{"compound": "HfO2", "space_group": "Pca21", "system": "Si on Hf's site next to interstitial O", "method": "HSE06 hybrid DFT", "metastable acceptor ionization energy (-/0) [eV]": 2.89, "metastable (-/0) charge transition level below the CBM [eV]": 3.20, "metastable (2-/-) charge transition level above the VBM [eV]": 1.77, "metastable (2-/-) charge transition level below the CBM [eV]": 4.31, "metastable (3-/2-) charge transition level above the VBM [eV]": 5.66, "metastable (3-/2-) charge transition level below the CBM [eV]": 0.42}